Simulation summary

When La3Pt2 in No. 166 is calculated with r²SCAN+rVV10, the minimum La–Pt interatomic distance is 2.89 angstrom.
We ran r²SCAN+rVV10 on Rb2MgBr4 in No. 139 and found that its stiffness coefficient c11 is 40.7 GPa, its stiffness coefficient c12 is 9.5 GPa, its stiffness coefficient c13 is 12.4 GPa, its stiffness coefficient c33 is 41.7 GPa, its stiffness coefficient c44 is 4.6 GPa and its stiffness coefficient c66 is 12.7 GPa.
We ran r²SCAN on YGa6 on SiGe(110) and found that its specific interfacial energy is 0.30 J/m^2.
We ran r²SCAN on silver chromium diselenide in No. 160 and found that its E_above_hull is 44 meV per atom, its crystal binding energy relative to isolated atoms is 3.39 eV/atom and its crystallographic density D_x is 6.59 g/cc.
When SrSnWO6 in No. 149 is calculated with HSE, the computed smallest direct gap is 4.246 eV, the VRH shear modulus G is 42.87 GPa, the Hill Young's modulus E_H is 112.0 GPa, the single-crystal elastic constant C11 is 224.0 GPa, the single-crystal elastic constant C12 is 115.9 GPa and the single-crystal elastic constant C13 is 49.87 GPa.
When Ag2AuF6 in No. 15 is calculated with r²SCAN, the E_form is -1.23 eV/atom.
When AuGeAs2 in C2/m (at 10 GPa) is calculated with r²SCAN, the frequency of the lowest Γ-point optical mode (negative values denote imaginary frequencies) is 66.96 cm-1.
We ran HSE06+SOC on holes in Ca2Ge7O16 in No. 117 (remark: The holes are so heavy that they may hop rather than move in bands, which the calculation assumes) and found that its thermopower at 600 K for a doping level of 1e+18 cm⁻³ is 835 uV/K, its thermopower at 600 K for a doping level of 1e+19 cm⁻³ is 636 uV/K, its thermopower at 600 K for a doping level of 1e+20 cm⁻³ is 438 uV/K and its thermopower at 600 K for a doping level of 1e+21 cm⁻³ is 244 uV/K.
We ran HSE on C12H9Cl2N3O4 in No. 2 and found that its computed bandgap energy is 4.00 eV.
We ran PET-MAD-S 1.6 (machine-learned potential) on AuAg2Te2 in No. 12 ((010) in-plane biaxial strain of -2.4%) and found that its volume is 24.0 Å^3/atom.
When La3Ag8Al3 in No. 12 is calculated with r²SCAN, the lanthanum 5d density of states at the Fermi energy per eV per lanthanum atom is 1.12, the lanthanum 4f density of states at the Fermi energy per eV per lanthanum atom is 0.10, the silver 4d density of states at the Fermi energy per eV per silver atom is 0.065 and the aluminum 3p density of states at the Fermi energy per eV per aluminum atom is 0.80.
When CrMn3Pd12 in No. 123 is calculated with r²SCAN, the minimum Cr–Pd interatomic distance is 2.75 angstrom, the minimum Mn–Pd interatomic distance is 2.75 angstrom and the shortest Pd–Pd distance is 2.75 angstrom.
When terbium replacing potassium in trigonal potassium hexafluorogermanate is calculated with DD-RSH-CAM (remark: further charges may be stable; 4f levels left out), the (+2/0) transition level above the valence band is 9.21 eV and the (+2/0) transition level below the conduction band is 4.27 eV.
When interstitial Li in Na2PtH6 in Fm-3m (in equilibrium with the phases into which the crystal would decompose) is calculated with r²SCAN with HSE06 band edges, the defect formation energy ΔH_D,q (q = +1, E_F = E_V) is -3.22 eV and the defect formation energy ΔH_D,q (q = 0, E_F = E_V) is 1.17 eV.
When TiSi(110) [Pnma] on Ti3InN(110) [Pm-3m] is calculated with r²SCAN+rVV10, the work of separation per unit area is 3.93 J/m^2, the minimum distance across the interface d_min is 2.49 angstrom and the contact potential difference Φ(film) − Φ(substrate) is 0.620 eV.
We ran r²SCAN+SOC on holes in Li5AlS4 in P21/m and found that its thermopower at 600 K for a doping level of 1e+18 cm⁻³ is 654 uV/K, its thermopower at 600 K for a doping level of 1e+19 cm⁻³ is 456 uV/K, its thermopower at 600 K for a doping level of 1e+20 cm⁻³ is 263 uV/K and its thermopower at 600 K for a doping level of 1e+21 cm⁻³ is 116 uV/K.
When IrSCl in P3m1 is calculated with r²SCAN+rVV10, the ΔE(VB1–VB2) is 1.08 eV.
When ScIrS3 in No. 12 is calculated with r²SCAN+rVV10, the volume is 19.1 Å^3/atom.
When PtZnF4 in No. 82 is calculated with vdW-DF3-opt1, the volume is 12.9 Å^3/atom.
We ran r²SCAN+rVV10 on C7H4O2ClF in No. 2 and found that its stiffness coefficient c45 is -4.9 GPa, its stiffness coefficient c46 is -3.8 GPa and its stiffness coefficient c56 is 0.7 GPa.
When CoW2Cl10 in Cc is calculated with r²SCAN+U+rVV10 and HSE06, the stiffness coefficient c44 is 5.5 GPa, the stiffness coefficient c55 is 5.8 GPa, the stiffness coefficient c66 is 11.2 GPa, the stiffness coefficient c15 is -0.7 GPa, the stiffness coefficient c25 is 1.1 GPa and the stiffness coefficient c35 is 0.8 GPa.
When RbPt2S3 in R-3m (at 600 K) is calculated with r²SCAN, the lattice thermal conductivity (κ_l) along [100] is 1.7 W m-1 K-1, the b-axis lattice thermal conductivity is 1.7 W m-1 K-1 and the c-axis lattice thermal conductivity is 0.29 W m-1 K-1.
When Ta2RuCoSi2 in No. 166 is calculated with HSE (remark: doubtful: it includes the strain energy of another functional's geometry), the E_form is -0.12 eV/atom.
We ran r²SCAN+rVV10 with HSE06 band edges on the NbIr3(100) [Pm-3m]/MgSe2(100) [Pa-3] interface (remark: this method failed a lab check: a barrier's change between two metals on one substrate) and found that its φ_Bn is 2.04 eV and its φ_Bp is 0.624 eV.
We ran r²SCAN+rVV10 on CaCd2P2 in No. 164 and found that its net spin moment is 0.00 μ_B/atom.
We ran PET-OMat-S (machine-learned potential) on cadmium replacing mercury in HgZn2Se3 in No. 9 (1 in every 6 substituted) and found that its energy of substitution is -0.88 eV.
When amorphous As18Te82 is calculated with a learned potential, the dens. is 5.709 g/cc, the total atom concentration is 29.11 atoms/nm³ and the average coordination number Z is 2.58.
When sodium pentafluoroantimonate(III) in No. 19 is calculated with r²SCAN, the highest LO frequency of the IR-active modes is 533 cm-1.
When TlRh(CO3)2 in No. 148 is calculated with r²SCAN shifted to the HSE06 gap, the long-wavelength index of refraction is 2.02, the high-frequency dielectric constant ε_∞ is 4.10, the index of refraction at 589 nm is 2.10, the Δn(λ → ∞) is 0.279, the birefringence at a wavelength of 589 nm is 0.325 and the Abbe number is 18.
When Pd6Cu2Ag in Fmmm is calculated with r²SCAN, the (ρλ)_max (worst transport axis) is 11.5 ×10⁻¹⁶ Ω m².
We ran r²SCAN+rVV10 on Ca5MgSe6 in No. 12 and found that its number of electrons in occupied 4p states per Se atom is 5.4 and its band center ε_4p − E_VBM of occupied Se states is -1.62 eV.
When Sr3MnN3 in No. 176 ((0001) in-plane biaxial strain of +1%) is calculated with DFT-LDA, the net spin moment is 0.17 μ_B/atom.